Computed values

compound; space group; functional; result
RbBaZrNbO6; P42/mmc; r2SCAN; ΔHf -3.2 eV/atom
MoRe7Fe4; R3m; r2SCAN; "G 85 GPa; elastic modulus 231 GPa"